At the DFT-r2SCAN level, monoclinic BaAcF5 (C2/c) shows a calculated Eg^dir of 7.47 eV and a calculated Eg^SOC of 7.33 eV.